Calculated properties

* MnCoRuSn [Pmmm]: HSE06 (remark: doubtful; without LO-TO splitting) top zone-centre optical mode 248 cm-1
* tetragonal H4 Li1 N1 S4 W1 [I-4, tetragonal]: MACE-MPA-0+D3(BJ) (machine-learned potential) (remark: without LO-TO splitting) top zone-centre optical mode 3233 cm-1
* hexagonal Al1 Ca3 Na3 Sb4 [P6_3mc, hexagonal]: r²SCAN+rVV10 (remark: without LO-TO splitting) top zone-centre optical mode 322 cm-1
* monoclinic S3 Sc2 [C2/c, monoclinic]: PBEsol (remark: without LO-TO splitting) top zone-centre optical mode 356 cm-1
* BeSn2ZnTe4 [C2/m]: r2SCAN (remark: without LO-TO splitting) top zone-centre optical mode 277 cm-1
* orthorhombic In1 Sn1 Y2 [Amm2, orthorhombic]: PBEsol (remark: without LO-TO splitting) top zone-centre optical mode 173 cm-1
* trigonal Nb3 S1 Se7 W1 [P3m1, trigonal]: rVV10 (remark: without LO-TO splitting) top zone-centre optical mode 349 cm-1
* rhombohedral Cu2 Mg1 Te2 [R-3m, rhombohedral]: PET-OMAD-S (machine-learned potential) (remark: without LO-TO splitting) top zone-centre optical mode 275 cm-1
* monoclinic Pd1 Se3 Si1 [C2/m, monoclinic]: r²SCAN+rVV10 (remark: without LO-TO splitting) top zone-centre optical mode 463 cm-1
* tetragonal Ca4 Fe1 N2 Ni1 Pt2 [I4/mmm, tetragonal], -0.8% biaxial strain in the (001) plane: PBEsol (remark: without LO-TO splitting) top zone-centre optical mode 862 cm-1
* MgHgS2 [R-3m], +1% biaxial strain in the (0001) plane: r2SCAN (remark: without LO-TO splitting) top zone-centre optical mode 387 cm-1
* ScSn3C3N [Pm]: HSE06 (remark: without LO-TO splitting) top zone-centre optical mode 671 cm-1
* orthorhombic Ga1 Ti1 W6 [Amm2, orthorhombic]: PBEsol (remark: without LO-TO splitting) top zone-centre optical mode 280 cm-1
* Ga3Al5 [Cmmm]: HSE06 (remark: doubtful: it relaxed to a cell whose proportions differ from the given one's by over 8%; without LO-TO splitting) top zone-centre optical mode 283 cm-1
* cubic K2 O6 Os1 Sr1 [Fm-3m, cubic]: r2SCAN (remark: without LO-TO splitting) top zone-centre optical mode 856 cm-1
* NiGaO3 [P-1]: r²SCAN+U (remark: without LO-TO splitting) top zone-centre optical mode 693 cm-1
* rhombohedral Al4 Ni1 Ru2 [R-3m, rhombohedral]: PBEsol (remark: without LO-TO splitting) top zone-centre optical mode 367 cm-1
* monoclinic Al1 Cd1 Cu1 Te3 [Cm, monoclinic]: PBEsol (remark: without LO-TO splitting) top zone-centre optical mode 320 cm-1
* Hg2Zn5Se7 [I-4m2]: PBEsol (remark: without LO-TO splitting) top zone-centre optical mode 232 cm-1
* orthorhombic Hg2 Mg2 S3 Se1 [Pmm2, orthorhombic], on the lattice of Cd2Mg2S3Se: HSE06 (remark: without LO-TO splitting) top zone-centre optical mode 369 cm-1
* MgZrPdAg [F-43m]: HSE06 (remark: without LO-TO splitting) top zone-centre optical mode 246 cm-1
* monoclinic Cu1 Ga1 O4 Sn2 [C2/m, monoclinic], +2% uniaxial strain along [001]: HSE06 (remark: without LO-TO splitting) top zone-centre optical mode 644 cm-1
* orthorhombic Ge2 Sc1 [Cmcm, orthorhombic]: PET-OMAD-S (machine-learned potential) (remark: without LO-TO splitting) top zone-centre optical mode 271 cm-1
* orthorhombic Cd1 Mg2 O4 Zn1 [Pmmm, orthorhombic]: r2SCAN (remark: without LO-TO splitting) top zone-centre optical mode 571 cm-1